Calculated properties

| Crystal | Space group | Theory | Result |
|---|---|---|---|
| rock-salt aluminum nitride | - | DFT (r2SCAN) | unit cell volume (8 atoms) 65.83 Å³ |
| SiGe | Fmmm | AM05 | unit cell volume 364.5 Å³; number of formula units Z 8; volume per atom 22.78 Å³ |
| Zr₄PtZn | C2/m | DFT (PBEsol) | unit cell volume (12 atoms) 234.7 Å³ |
| MgHgZnCdS4 | Pm | MACE-MPA-0 (machine-learned potential) | unit cell volume (16 atoms) 385.0 Å³; volume per atom 24.07 Å³ |
| TaPbSe₂ | P6̄m2 | DFT (LDA) | unit cell volume (4 atoms) 92.70 Å³; volume per atom 23.18 Å³ |
| RbTlNpTe₃ | P2₁/m | r2SCAN+rVV10 | unit cell volume 448.8 Å³; number of atoms in the cell 12 |
| CaSiO3 | Cmcm | DFT (r2SCAN) | unit cell volume (Z = 12) 792.6 Å³ |
| AgCu5Pt6O12 | P2/m | DFT (r2SCAN) | unit cell volume 290.6 Å³; number of atoms in the cell 24 |
| Hf₂W₃N₅ | R3̄m | DFT (PBEsol) | unit cell volume (hexagonal axes) 316.5 Å³; number of formula units Z 3; volume per atom 10.55 Å³ |
| Mn₂CoNi₄ | Imm2 | MACE-MPA-0 (machine-learned potential) | unit cell volume (14 atoms) 160.2 Å³ |
| Ta₆O | C2/m | DFT (r2SCAN) | unit cell volume 458.2 Å³; number of formula units Z 4 |
| nickel monoaluminide | Pmmn | DFT (r2SCAN) | unit cell volume (4 atoms) 48.80 Å³ |
| ScZr₇N₈ | C2/m | r2SCAN+rVV10 | unit cell volume 380.8 Å³; number of atoms in the cell 32 |
| BaPbHf₂O₆ | P4/mmm | DFT (r2SCAN) | unit cell volume 143.4 Å³; number of formula units Z 1 |
| AuNiO₂ | P6₃/mmc | MACE-MPA-0 (machine-learned potential) | unit cell volume 95.14 Å³; number of atoms in the cell 8 |
| BaAg2SnSe4 | I222 | DFT (PBE) | unit cell volume 472.3 Å³; number of formula units Z 2 |
| NbV₅ | Cmmm | DFT (r2SCAN) | unit cell volume 169.2 Å³; number of atoms in the cell 12; volume per atom 14.10 Å³ |
| t-zirconia | - | AM05 | unit cell volume (Z = 2) 67.03 Å³ |
| Fe₂PdPt₅ | Fmmm | DFT (PBE) | unit cell volume 475.0 Å³; number of formula units Z 4 |
| GaSbI | C2/m | r2SCAN+rVV10 | unit cell volume (12 atoms) 433.2 Å³; volume per atom 36.10 Å³ |
| PdSnS | P2₁3 | hybrid DFT (HSE06) | unit cell volume 231.4 Å³; number of formula units Z 4 |
| Sc2CO | P4/mmm | DFT (r2SCAN) | unit cell volume (4 atoms) 47.24 Å³ |
| Pd₃In₂ | P6₃/mmc | DFT (r2SCAN) | unit cell volume 372.6 Å³; number of formula units Z 4 |
| Nb₃PoAt₇ | P3m1 | r2SCAN+rVV10 | unit cell volume 384.1 Å³; number of formula units Z 1; volume per atom 34.92 Å³ |
| SrPtZn | Ima2 | SevenNet-l3i5 (machine-learned potential) | unit cell volume (12 atoms) 271.6 Å³ |
| Sr₂IrRhZn₄ | Amm2 | HISS | unit cell volume 347.6 Å³; number of formula units Z 2; volume per atom 21.73 Å³ |
| VCr2InB4 | Pmmm | hybrid DFT (HSE06) | unit cell volume (8 atoms) 75.50 Å³; volume per atom 9.437 Å³ |
| Pb₁₂O₁₇ | P2/m | DFT (r2SCAN) | unit cell volume (Z = 2) 1027 Å³ |
| Pd₇Sn₇Pb | Pm | DFT (r2SCAN) | unit cell volume (Z = 1) 305.8 Å³ |
| TiW2 | P-3m1 | r2SCAN+rVV10 | unit cell volume (3 atoms) 47.40 Å³; volume per atom 15.80 Å³ |
| Ti₁₅VSi₁₆ | Cm | DFT (r2SCAN) | unit cell volume (64 atoms) 935.7 Å³ |
| silver indium selenide | I4/mcm | DFT (r2SCAN) | unit cell volume 381.3 Å³; number of atoms in the cell 16; volume per atom 23.83 Å³ |